| compound | space group | case | theory | remark | result |
|---|---|---|---|---|---|
| CuPd3V4 | C222 | double counting: fixed, bands: pbesol, kelvin: 600 | PBEsol+DMFT at 600 K with a fixed double counting | - | magnetic-ion contribution to the states at the poorer edge of the DMFT gap (0 if there is no gap or a wide band sets it) 0.00 % |
| LiTi2Co2Rh4Sn3 | P-3m1 | double counting: fixed, bands: pbesol, kelvin: 300 | PBEsol+DMFT at 300 K with a fixed double counting | - | magnetic-ion contribution to the states at the poorer edge of the DMFT gap (0 if there is no gap or a wide band sets it) 0.00 % |
| Co2YLuC2 | P42/mcm | - | PBEsol+DMFT at 600 K with a fixed double counting | - | magnetic-ion contribution to the states at the poorer edge of the DMFT gap (0 if there is no gap or a wide band sets it) 0.00 % |
| Ti8C3N | P63mc | - | PBEsol+DMFT at 600 K with a fixed double counting | - | magnetic-ion contribution to the states at the poorer edge of the DMFT gap (0 if there is no gap or a wide band sets it) 0.00 % |
| FeMnB2 | Pmc21 | - | PBEsol+DMFT at 600 K with a fixed double counting | - | magnetic-ion contribution to the states at the poorer edge of the DMFT gap (0 if there is no gap or a wide band sets it) 0.00 % |
| VMn2 | I4/mmm | - | PBEsol+DMFT at 600 K with a fixed double counting | - | magnetic-ion contribution to the states at the poorer edge of the DMFT gap (0 if there is no gap or a wide band sets it) 0.00 % |
| Tc3Ba4O12 | R-3m | double counting: following, bands: r2scan, kelvin: 600 | r2SCAN+DMFT at 600 K | - | magnetic-ion contribution to the states at the poorer edge of the DMFT gap (0 if there is no gap or a wide band sets it) 0.00 % |
| Na2Mn(SeO4)2·2H2O | P21/c | - | PBEsol+DMFT at 600 K | - | magnetic-ion contribution to the states at the poorer edge of the DMFT gap (0 if there is no gap or a wide band sets it) 5 % |
| Nb2Ti2La3Ba2O15 | P-3c1 | - | r2SCAN+DMFT at 600 K | - | magnetic-ion contribution to the states at the poorer edge of the DMFT gap (0 if there is no gap or a wide band sets it) 0.00 % |
| VLuO3 perovskite | - | - | r2SCAN+DMFT at 600 K | - | magnetic-ion contribution to the states at the poorer edge of the DMFT gap (0 if there is no gap or a wide band sets it) 84 % |
| Fe6MnNb2Ta4H3 | R32 | double counting: fixed, bands: r2scan, kelvin: 600 | r2SCAN+DMFT at 600 K with a fixed double counting | - | magnetic-ion contribution to the states at the poorer edge of the DMFT gap (0 if there is no gap or a wide band sets it) 0.00 % |
| Ca3Mo2O7 | Cc | double counting: fixed, bands: r2scan, kelvin: 600 | r2SCAN+DMFT at 600 K with a fixed double counting | - | magnetic-ion contribution to the states at the poorer edge of the DMFT gap (0 if there is no gap or a wide band sets it) 0.00 % |
| Al3IrZr2 | P63/mmc | - | r2SCAN+DMFT at 600 K with a fixed double counting | - | magnetic-ion contribution to the states at the poorer edge of the DMFT gap (0 if there is no gap or a wide band sets it) 0.00 % |
| CCTO (CCTO) | - | - | r2SCAN+DMFT at 600 K | - | magnetic-ion contribution to the states at the poorer edge of the DMFT gap (0 if there is no gap or a wide band sets it) 39 % |
| Ta3TiS6 | P6322 | double counting: fixed, bands: pbesol, kelvin: 600 | PBEsol+DMFT at 600 K with a fixed double counting | - | magnetic-ion contribution to the states at the poorer edge of the DMFT gap (0 if there is no gap or a wide band sets it) 0.00 % |
| TiScN2 | R-3m | - | r2SCAN+DMFT at 600 K with a fixed double counting | - | magnetic-ion contribution to the states at the poorer edge of the DMFT gap (0 if there is no gap or a wide band sets it) 0.00 % |
| Co3TcTh2 | C2/m | double counting: fixed, kelvin: 600 | PBEsol+DMFT at 600 K with a fixed double counting | - | magnetic-ion contribution to the states at the poorer edge of the DMFT gap (0 if there is no gap or a wide band sets it) 0.00 % |
| MnMoNbB2 | P4/mbm | j: 0.71, double counting: fixed, kelvin: 600 | PBEsol+DMFT at 600 K with J = 0.71 eV and a fixed double counting | - | magnetic-ion contribution to the states at the poorer edge of the DMFT gap (0 if there is no gap or a wide band sets it) 0.00 % |
| Pd5CoSi2 | P-1 | - | r2SCAN+DMFT at 600 K with a fixed double counting | - | magnetic-ion contribution to the states at the poorer edge of the DMFT gap (0 if there is no gap or a wide band sets it) 0.00 % |
| Ga3OsDy2 | P63/mmc | - | PBEsol+DMFT at 600 K with a fixed double counting | 4f levels left out | magnetic-ion contribution to the states at the poorer edge of the DMFT gap (0 if there is no gap or a wide band sets it) 0.00 % |
| cobalt(II) chromate (CoCrO4) | Cmcm | double counting: following, bands: r2scan, kelvin: 600 | r2SCAN+DMFT at 600 K | - | magnetic-ion contribution to the states at the poorer edge of the DMFT gap (0 if there is no gap or a wide band sets it) 8 % |
| Co3CrY2 | R-3m | double counting: fixed, bands: pbesol, kelvin: 600 | PBEsol+DMFT at 600 K with a fixed double counting | - | magnetic-ion contribution to the states at the poorer edge of the DMFT gap (0 if there is no gap or a wide band sets it) 0.00 % |
| Ta2Al4C5 | R-3m | - | PBEsol+DMFT at 600 K with a fixed double counting | - | magnetic-ion contribution to the states at the poorer edge of the DMFT gap (0 if there is no gap or a wide band sets it) 0.00 % |
| Gd2Fe2CP2 | C2/m | - | r2SCAN+DMFT at 600 K with a fixed double counting | - | magnetic-ion contribution to the states at the poorer edge of the DMFT gap (0 if there is no gap or a wide band sets it) 0.00 %; average long-lived magnetic moment of the Fe atoms from DMFT 0.20 μ_B |
| MnFe4SiB2 | I4/mcm | double counting: fixed, bands: r2scan, kelvin: 600 | r2SCAN+DMFT at 600 K with a fixed double counting | - | magnetic-ion contribution to the states at the poorer edge of the DMFT gap (0 if there is no gap or a wide band sets it) 0.00 % |
| TiMo2Mn2Ru4Zn2Sb | I4/mmm | double counting: fixed, bands: pbesol, kelvin: 600 | PBEsol+DMFT at 600 K with no U on the anions and a fixed double counting | - | magnetic-ion contribution to the states at the poorer edge of the DMFT gap (0 if there is no gap or a wide band sets it) 0.00 % |
| Zn4Rh3Co | Im-3m | double counting: fixed, bands: r2scan, kelvin: 600 | r2SCAN+DMFT at 600 K with a fixed double counting | - | magnetic-ion contribution to the states at the poorer edge of the DMFT gap (0 if there is no gap or a wide band sets it) 0.00 % |
| CuCoMg | P-4m2 | double counting: fixed, bands: pbesol, kelvin: 600 | PBEsol+DMFT at 600 K with a fixed double counting | - | magnetic-ion contribution to the states at the poorer edge of the DMFT gap (0 if there is no gap or a wide band sets it) 0.00 % |
| Al5Mn | P-62m | - | PBEsol+DMFT at 600 K with a fixed double counting | - | magnetic-ion contribution to the states at the poorer edge of the DMFT gap (0 if there is no gap or a wide band sets it) 0.00 %; average long-lived magnetic moment of the Mn atoms from DMFT 0.57 μ_B |
| TiLaN2 | P4/nmm | double counting: following, bands: pbesol, kelvin: 600 | PBEsol+DMFT at 600 K | - | magnetic-ion contribution to the states at the poorer edge of the DMFT gap (0 if there is no gap or a wide band sets it) 0.00 % |
| TiFe2 | I4/mmm | j: 0.0, double counting: fixed, bands: pbesol, kelvin: 600 | PBEsol+DMFT at 600 K with J = 0 eV and a fixed double counting | - | magnetic-ion contribution to the states at the poorer edge of the DMFT gap (0 if there is no gap or a wide band sets it) 0.00 % |
| TaTi5N6 | C2/m | - | r2SCAN+DMFT at 600 K | - | magnetic-ion contribution to the states at the poorer edge of the DMFT gap (0 if there is no gap or a wide band sets it) 0.00 % |